Computed values

formula & symmetry & case & method & remark & result \\
\hline
YbTaRu$_{2}$ & P4/mmm, tetragonal & - & DFT-r2SCAN & - & interband ε2 (3 eV) 18; interband ε2 (5 eV) 14 \\
a-Al$_{2}$O$_{3}$ with a crystalline Ti$_{3}$AlN$_{4}$ overlayer, with 2 O/nm² at the interface & - & - & r2SCAN with HSE06 band edges & a learned potential made the glass; doubtful & hole barrier 4.204 eV \\
ScHfAu$_{4}$Si$_{2}$ & Amm2, orthorhombic & constrained to the ScHfPt$_{4}$Si$_{2}$ lattice & DFT-r2SCAN & - & density of states within about 0.2 eV of the Fermi level 0.261 states/eV per atom; shear modulus (Hill average) 67.00 GPa; Young's modulus (Hill average) 183.1 GPa; Poisson's ratio (Hill average) 0.367; longitudinal speed of sound in a polycrystal 4.775 km/s; transverse speed of sound in a polycrystal 2.191 km/s \\
GaZr$_{3}$N$_{2}$ & P6$_{3}$/mmc, hexagonal & - & DFT-r2SCAN & - & density 6.99 g/cm³; energy above competing phases 65 meV/atom; cohesive energy 6.39 eV/atom; states at Fermi level 0.46 per eV per atom \\
chalcopyrite zinc silicon nitride & - & - & DFT-r2SCAN & - & shear modulus 128 GPa; Young's modulus 321 GPa \\
Ni$_{2}$Pd$_{9}$Pt & P4/mmm, tetragonal & - & DFT-r2SCAN & - & magnetisation 0.38 T \\
Y$_{2}$SeH$_{4}$ & R$\bar{3}$m, rhombohedral & - & r2SCAN-L & - & energy of formation -1.10 eV per atom \\
Sc$_{5}$IrPt$_{2}$In$_{2}$ & P4/mbm, tetragonal & - & DFT-r2SCAN & - & permittivity at 633 nm (ε1) -1.5; permittivity at 633 nm (ε2) 21 \\